First-principles data

| Crystal | Space group | Case | Method | Remark | Calculated band gap [eV] | measured |
|---|---|---|---|---|---|---|
| Mg₅Ir₆Sn | Cmmm, no. 65 | - | DFT-HSE06 | - | 0.00 | - |
| Sr₂ZrTiO₆ | Pm, no. 6 | - | PBE0 | - | 6.11 | - |
| BaGa2SiSe6 | P1 | - | DFT-HSE06 | - | 3.18 | BaGa2SiSe6 (trigonal, R3): band gap = 2.88 eV |
| Y₂CSe | R3m, no. 160 | - | DFT-HSE06 | - | 0.96 | - |
| Sr4SSe3 | Cmmm | - | DFT (LDA) | - | 1.96 | - |
| HfZr3SSe7 | P3m1 | - | r²SCAN+D3(BJ) | - | 0.65 | - |
| KNa₂Ag₃SbP | R3m, no. 160 | - | HISS | - | 1.21 | - |
| Sr₃Sc₃Sb₄ | P2₁/m, no. 11 | - | DFT-r2SCAN | - | 0.00 | - |
| KBi(CO₃)₂ | C2/c, no. 15 | - | DFT-HSE06 | - | 5.75 | - |
| KAgUTe3 | Cmcm | - | DFT-HSE06 | - | 1.45 | - |
| FrCu₂Cl₃ | Cmcm, no. 63 | - | DFT-HSE06 | - | 3.28 | - |
| Ga₃AlP₂Sb₂ | Cmm2, no. 35 | - | WC | - | 0.29 | - |
| CaNiPuS3 | Cmcm | - | DFT-HSE06 | - | 1.15 | - |
| NiTiB₆N₆F₆ | P3̄, no. 147 | - | DFT-HSE06 | - | 1.69 | - |
| RhTeBr | P3m1, no. 156 | - | DFT-HSE06 | - | 1.37 | - |
| SrHfₓRu₁₋ₓO₃ (x = 0.75) | I4/mcm, no. 140 | random substitutional alloy | DFT-HSE06 | The cell didn't keep the structure that is given, since the atoms of one kind of site moved 0.27 Å together, so its values are those of a distorted form | 1.34 | - |